Simulation summary

Calculations on ZnGaRhO$_{4}$ (Imma) with r2SCAN yield a crystal density of 6.71 g/cc, an energy relative to the most stable decomposition products of -14 meV/atom and an E$_{coh}$ per atom of 4.61 eV per atom. With r2SCAN, we obtain for CoNi (Pmmn) a cell volume per atom of 10.6 Å³ per atom.